{"formula": "ScSBr", "sg": "Pmmn", "xc": "r2SCAN with spin–orbit coupling", "valence split off energy [eV]": 0.24, "valence spin splitting [meV]": 0.00, "valence spin splitting coefficient α [eV Å]": 0.00, "conduction spin splitting [meV]": 0.00, "conduction spin splitting coefficient α [eV Å]": 0.00}
{"formula": "AgSbS", "sg": "Pnma", "xc": "r2SCAN with spin–orbit coupling", "valence split off energy [eV]": 0.15, "valence spin splitting [meV]": 0.00, "valence spin splitting coefficient α [eV Å]": 0.00, "conduction spin splitting [meV]": 0.00, "conduction spin splitting coefficient α [eV Å]": 0.00}
{"formula": "K3PoF", "sg": "Pm-3m", "xc": "r2SCAN with spin–orbit coupling", "valence split off energy [eV]": 2.19, "valence spin splitting [meV]": 0.00, "valence spin splitting coefficient α [eV Å]": 0.00, "conduction spin splitting [meV]": 0.00, "conduction spin splitting coefficient α [eV Å]": 0.00}
{"formula": "YCa2LiSe4", "sg": "P2/m", "xc": "r2SCAN with spin–orbit coupling", "valence split off energy [eV]": 0.39, "valence spin splitting [meV]": 0.00, "valence spin splitting coefficient α [eV Å]": 0.00, "conduction spin splitting [meV]": 0.00, "conduction spin splitting coefficient α [eV Å]": 0.00}
{"formula": "MgCa2AsP", "sg": "Cmc2_1", "xc": "r2SCAN with spin–orbit coupling", "valence split off energy [eV]": 0.14, "valence spin splitting [meV]": 8, "valence spin splitting coefficient α [eV Å]": 0.23, "conduction spin splitting [meV]": 0.00}
{"formula": "Zr4YLa3O14", "sg": "R-3m", "xc": "r2SCAN with spin–orbit coupling", "valence split off energy [eV]": 0.078, "valence spin splitting [meV]": 0.00, "valence spin splitting coefficient α [eV Å]": 0.00, "conduction spin splitting [meV]": 0.00, "conduction spin splitting coefficient α [eV Å]": 0.00}
{"formula": "TiSr2GeO6", "sg": "Fm-3m", "xc": "r2SCAN with spin–orbit coupling", "valence split off energy [eV]": 0.019, "valence spin splitting [meV]": 0.00, "valence spin splitting coefficient α [eV Å]": 0.00, "conduction split off energy [eV]": 0.028, "conduction spin splitting [meV]": 0.00}